Simulation summary

SrTl (111) (Pm-3m)/Pr (0001) (P63/mmc) junction by r2SCAN+rVV10 => work of separation (WoS) 1.69 J m⁻², shortest film–substrate distance 3.13 Å, contact potential difference Φ(SrTl) − Φ(Pr) 0.194 eV
BeO (10-10) (P63mc)/TlInSe2 (211) (I4/mcm) junction, coincidence cell 2 by r2SCAN+rVV10 => work of separation (WoS) 0.635 J m⁻², shortest film–substrate distance 2.25 Å, interface dipole potential -0.368 eV
NiWO4 (120) (P2/c)/Te2O5 (001) (P21) junction by r2SCAN+rVV10 => work of separation (WoS) 0.85 J m⁻², shortest film–substrate distance 1.95 Å, interface dipole potential 0.42 eV
YMg (110) (Pm-3m)/LiNbO3 (11-20) (R3c) junction by r2SCAN+rVV10 (remark: this method failed a lab check: work of separation) => work of separation (WoS) 2.34 J m⁻²
GeTe (110) (Fm-3m)/La2Zr2O7 (110) (Fd-3m) junction by r2SCAN+rVV10 => work of separation (WoS) 0.524 J m⁻², shortest film–substrate distance 1.83 Å, interface dipole potential 1.31 eV
R-3c LaAlO3(10-14) on Immm Na2PtO2(001) by r2SCAN+rVV10 => work of separation (WoS) 1.10 J m⁻², shortest film–substrate distance 2.12 Å, interface dipole potential 1.72 eV
Fd-3m LiZn(111) on P4mm PbTiO3(100) by r2SCAN+rVV10 (remark: this method failed a lab check: work of separation) => work of separation (WoS) 1.63 J m⁻²
HfO2 (110) (Fm-3m)/ZnTe (110) (F-43m) junction by r2SCAN+rVV10 => work of separation (WoS) 0.80 J m⁻², shortest film–substrate distance 1.85 Å, interface dipole potential -1.45 eV
CaSnO3 (001) (Pnma)/InGaP2 (100) (P-4m2) [zincblende (110)] junction by r2SCAN+rVV10 => work of separation (WoS) 1.46 J m⁻², shortest film–substrate distance 1.89 Å, interface dipole potential -0.76 eV
ZrSi2 (021) (Cmcm)/CaCN2 (01-12) (R-3m) junction by r2SCAN+rVV10 (remark: this method failed a lab check: work of separation) => work of separation (WoS) 0.68 J m⁻²
GeSe (100) (Pnma)/Mg4Ta2O9 (0001) (P-3c1) junction by r2SCAN+rVV10 => work of separation (WoS) 0.57 J m⁻², shortest film–substrate distance 2.79 Å, interface dipole potential 0.20 eV
P63/mmc Mo2GaC(0001) on Pnma LaYO3(110) by r2SCAN+rVV10 (remark: this method failed a lab check: work of separation) => work of separation (WoS) 1.87 J m⁻²
Im-3m Li(110) on P63/mmc MnSb(10-10), fit 2 by r2SCAN+rVV10 => work of separation (WoS) 1.87 J m⁻², shortest film–substrate distance 2.75 Å, contact potential difference Φ(Li) − Φ(MnSb) -1.50 eV
Na (110) (Im-3m)/NbSe3 (10-1) (P21/m) junction by r2SCAN+rVV10 => work of separation (WoS) 1.13 J m⁻², shortest film–substrate distance 2.77 Å, contact potential difference Φ(Na) − Φ(NbSe3) -1.83 eV
GeSe (100) (Pnma)/La2Si2O7 (001) (P21/c) junction by r2SCAN+rVV10 => work of separation (WoS) 0.63 J m⁻², shortest film–substrate distance 1.94 Å, interface dipole potential 1.38 eV
GaP (100) (F-43m)/CaGeN2 (001) (I-42d) junction by r2SCAN+rVV10 => work of separation (WoS) 3.15 J m⁻², shortest film–substrate distance 1.99 Å, interface dipole potential 2.54 eV